First-principles data

HSE06 run on Ni2CuIn4 in R-3m, keeping the Ni2AuIn4 lattice finished: calculated electronic band gap = 0.0 eV
optB88-vdW run on BaIrPtO6 in P312 finished: electronic DOS in a window of about ±0.2 eV centered on the Fermi energy = 0.562 states/eV per atom, DOS spin polarization near E_F = -6.08 %, largest local spin magnetic moment μ_spin = 0.991 μ_B
HSE06 run on Mg14NiCoO16 in Pmmm finished: calculated electronic band gap = 4.6 eV
r2SCAN+rVV10 run on C9H18B10 in P-1 finished: E_hull = 133 meV per atom, cohesive energy of the solid = 4.78 eV/atom, theoretical density = 1.19 g/cm³
r2SCAN run on Ca2Ir5Si4 in Fmmm finished: real part ε_1 of the complex permittivity for 633 nm light = -1.7, ε_2 at 633 nm = 14
r2SCAN+rVV10 run on K2LiCdBr5 in Cmc21 finished: V/N = 29 Å³/atom
r2SCAN run on Cu2ScO4 in C2/c finished: stiffness matrix element C46 = -5.7 GPa
r2SCAN with spin–orbit coupling run on Cu2MgSnSe4 in P-42m (remark: The undoped crystal's own electrons and holes change the coefficient by 10 μV/K or more up to 10²⁰ per cm³ at 300 K, up to 10²¹ at 600 K and up to 10²¹ at 900 K, and the second set's often at heavier doping and lower temperature too. Those values, of which some even have their sign reversed, hang on the overlap, and on giving electrons and holes the same relaxation time. r2SCAN can close a real gap. HSE06 gives these bands a gap of 0.40 eV) finished: undoped conductivity σ divided by scattering time τ at 300 K = 5.1 ×10¹⁸ per Ω m s, undoped conductivity σ divided by scattering time τ at 600 K = 7.9 ×10¹⁸ per Ω m s, undoped conductivity σ divided by scattering time τ at 900 K = 12 ×10¹⁸ per Ω m s
PET-MAD-S 1.6 (machine-learned potential) run on Ga5AlN3P3 in Cm finished: B_0 = 120 GPa
r2SCAN+U ΔSCF, scaled to measurement run on Rb2CaMgH6 in P4/mmm finished: est. first 4f-to-5d transition energy of Ce(III) in absorption = 2.19 eV
r2SCAN+SOC run on RuAgZn2 in P4/mmm, keeping the RuCuZn2 lattice finished: electronic DOS in a window of about ±0.2 eV centered on the Fermi energy = 0.330 states/eV per atom
HSE06 run on C20H28MgNa2O26 in C2/m finished: calculated smallest direct gap = 3.57 eV, calculated band gap including spin-orbit coupling = 3.57 eV
r2SCAN+rVV10 run on CsCrNpS4 in P-1 finished: hole effective mass at 15° from [110] = 1.2 mₑ, hole effective mass at 13° from [1−10] = 8.3 mₑ
r2SCAN with HSE06 band edges run on CoAsS in Pmn21, N incorporated on the S sublattice (N(S)), defect formation energy minimized over growth conditions finished: formation energy for E_F in the middle of the band gap = 2.41 eV
r2SCAN run on TbTeF in R3m finished: V/N = 24 Å³/atom
HSE06 with spin–orbit coupling run on CaPd2F6 in C2/c, holes finished: Seebeck coefficient α for a doping density of 1e+18/cm³ at 900 K = 749 μV K⁻¹, Seebeck coefficient α for a doping density of 1e+19/cm³ at 900 K = 551 μV K⁻¹, Seebeck coefficient α for a doping density of 1e+20/cm³ at 900 K = 352 μV K⁻¹, Seebeck coefficient α for a doping density of 1e+21/cm³ at 900 K = 154 μV K⁻¹